DFT results

- Ir₂Ga₁₃ in P1̄, triclinic: DFT-r2SCAN DOS at EF 0.22 per eV per atom
- Mg₈RhAu₂ in C2/m, monoclinic: DFT-r2SCAN DOS at EF 0.35 per eV per atom
- Ta₄Nb₇ in P1̄, triclinic: DFT-r2SCAN DOS at EF 1.33 per eV per atom
- Cu₁₀In₇ in C2/m, monoclinic: DFT-r2SCAN DOS at EF 0.22 per eV per atom